Calculated properties

When Sc3Al2B2 (space group Cmmm) is calculated with DFT-r2SCAN, the average QTAIM atomic volume of Sc is 11.2 Å3, the average QTAIM atomic volume of Al is 22.3 Å3 and the average QTAIM atomic volume of B is 13.7 Å3.
We ran DFT-r2SCAN on Sc<sub>4</sub>RuIr<sub>3</sub> intermetallic (space group I4/mmm) and found that its bulk modulus B is 174 GPa.
We ran r²SCAN+rVV10 on the barium palladium sulfide BaPdS<sub>2</sub> (space group Cmcm) and found that its calculated density is 5.05 g cm⁻³, its formation energy with respect to competing phases is 15 meV per atom and its crystal binding energy relative to isolated atoms is 4.65 eV per atom.
We ran r²SCAN+U on manganous nitrate (space group Pa-3) and found that its mean local plus induced spin moment per Mn atom is 5 μB.
We ran SOGGA on WCu<sub>2</sub>Ni intermetallic (space group P4/mmm) and found that its ΔE<sub>f</sub> is 0.45 eV per atom.
When ScHfNi<sub>2</sub>Sn<sub>2</sub> intermetallic (space group P3m1) is calculated with DFT-r2SCAN, the volume-normalized absorption cross section of a small nanosphere in water (400–700 nm) is 12 μm²/μm³ and the volume-normalized absorption cross section of a small nanosphere in water (700–1350 nm) is 4.3 μm²/μm³.
We ran DFT-PBEsol on Pd2CuSn4 (space group R-3m) and found that its lowest zone-centre optic mode frequency (negative when imaginary) is 52.99 cm⁻¹.
We ran DFT-r2SCAN on Cr<sub>4</sub>GeS<sub>8</sub> (space group I-4m2) and found that its ΔE<sub>f</sub> is -0.88 eV per atom.
We ran DFT-r2SCAN on magnesium gallium sulfide (space group I-4) and found that its ratio of bulk to shear moduli (K/G) is 1.83, its longitudinal elastic wave velocity (v<sub>l</sub>) is 4.94 km/s, its shear wave velocity is 2.78 km/s, its mean acoustic wave velocity is 3.09 km/s, its T<sub>Debye</sub> is 327 K and its κ<sub>min</sub> is 0.74 W m⁻¹ K⁻¹.
We ran DFT-r2SCAN on Y<sub>4</sub>Pd<sub>2</sub>In<sub>5</sub> intermetallic (space group P2/m) and found that its cell volume per atom is 24.4 Å³/atom.
When LaMg2Zn2Sn2 (space group R-3m) is calculated with DFT-r2SCAN, the electric field gradient V<sub>zz</sub> at Sn is -7.48 ×10²¹ V/m² and the asymmetry parameter η of the Sn EFG tensor is 0.00.
When Au3In3Sb (space group R-3) is calculated with DFT-r2SCAN, the ε′(633 nm) is -22 and the ε″(633 nm) is 18.